Co3Ir3Nb2 (space group Pm)
functional: DFT-r2SCAN
Nb 4d PDOS at EF (states/eV/Nb atom): 0.30
Co 3d PDOS at EF (states/eV/Co atom): 0.53
Ir 5d PDOS at EF (states/eV/Ir atom): 0.36

BeO2Zn (space group I-42d), temperature: 300, bands: hse06, carriers: electrons, doping: 19
functional: strained cells' stresses (r2SCAN)
longitudinal modulus M passed to AMSET: 297 GPa

VN(100) deposited on Sr2Ta2O7(010)
functional: r2SCAN+rVV10
remark: this method failed a lab check: work of separation
work of interfacial separation: 1.06 J/m2

FeMoO8Sr4 (space group C2/m)
functional: r2SCAN+U
net spin moment: 0.00 μ_B/atom

ordered CsMg0.5Zn0.5F3 (space group R-3m)
functional: DFT-r2SCAN
E_hull: 10 meV per atom
cohesive energy of the solid: 4.12 eV atom⁻¹
theoretical density: 4.91 g/cm3

α-quartz germania (space group P3_121), nearest-neighbor Si_Ge–V_Ge pair
functional: DFT-HSE06
remark: Si_Ge–v_Ge(-4) may not be converged; Si_Ge–v_Ge can rearrange into a lower defect; v_Ge(-4) may not be converged; v_Ge can rearrange into a lower defect
binding energy Eb (EF at the CBM, positive means attraction): -0.37 eV

C14H12CoN4 (space group C2/c)
functional: r2SCAN+rVV10
average Bader charge of Co: 1.27 e
average Bader charge of C: 0.12 e
average Bader charge of N: -0.86 e
average Bader charge of H: 0.04 e

Fm-3m CeO2(111) on P-3m1 SnS2(0001)
functional: r2SCAN+rVV10
work of interfacial separation: 0.43 J/m2
shortest nearest-neighbor distance across the interface: 3.28 Å
interfacial dipole shift: 0.33 eV

BFe2PSc (space group I4mm)
functional: DFT-r2SCAN
Sc 3d PDOS at EF (states/eV/Sc atom): 0.46
Fe 3d PDOS at EF (states/eV/Fe atom): 0.56
B 2p PDOS at EF (states/eV/B atom): 0.23
P 3p PDOS at EF (states/eV/P atom): 0.10

ordered In0.5Ga0.5S (space group I4/mcm)
functional: DFT-r2SCAN
onset of interband transitions: 0.38 eV
solar absorptance at zero transmittance: 70 %
daylight transmittance of a 10 nm film: 72 %
spectral width of the hyperbolic regime: 0.00 eV
mean imaginary dielectric constant ε₂ due to interband transitions at wavelengths of 800 to 2500 nm: 8.6

HT-TiPtGe (space group Pnma)
functional: DFT-r2SCAN
theoretical band-gap energy (incl. SOC): 0.00 eV

S4UY (space group C2/m)
functional: r2SCAN+rVV10
me* at 19° from the (100) plane normal: 18 m_e
electron mass transverse to that direction: 10 m_e

HfZr3O8 (space group P-1), holes
functional: r2SCAN + SOC
maximum PF/τ at 300 K: 14 ×10¹⁰ W/(m K² s)
maximum PF/τ at 600 K: 25 ×10¹⁰ W/(m K² s)
maximum PF/τ at 900 K: 34 ×10¹⁰ W/(m K² s)

BiIn2Te4 (space group P4/nnc), at 600 K
functional: r2SCAN+rVV10
50% thermal conductivity accumulation frequency at 100 nm grain size: 25 1/cm
90% thermal conductivity accumulation frequency at 100 nm grain size: 94 1/cm

BaGdZn3GaO7 (space group P63mc)
functional: DFT-r2SCAN
bulk/shear modulus ratio: 2.95
longitudinal wave velocity: 5.49 km s⁻¹
vt: 2.65 km s⁻¹
mean sound speed: 2.98 km s⁻¹
Debye temperature (ΘD): 368 K
κ_min: 1.0 W m-1 K-1

Cl6GaKTl2 (space group P-3m1)
functional: r2SCAN + SOC
VB spin splitting: 0.00 meV
valence-band spin-splitting strength αv: 0.00 eV Å
conduction-band spin splitting: 0.00 meV
CB spin-splitting coefficient α: 0.00 eV Å